crystal & space group & functional & formation energy from the elements [eV/atom] \\
\hline
Ag2P2O7 & #15 & r2SCAN & -1.57 \\
Ag3InGeO5 & P2/c & r2SCAN & -1.05 \\
NaAu3Ge & Pa-3 & r2SCAN & -0.25 \\
La6PTe5 & C2/m & r2SCAN+rVV10 & -1.87 \\